DFT results

[r2SCAN meta-GGA] Zr3As4 (space group I-43d): volume of the conventional unit cell = 545.0 Å³, number of formula units Z = 4